intermetallic Nb₅Ga [No. 10], -0.75% strain applied along the [100] axis by MACE-MPA-0 (machine-learned potential) -> E_strain 0.363 meV/atom, longitudinal stress in uniaxial tension (+) or compression (−) -0.869 GPa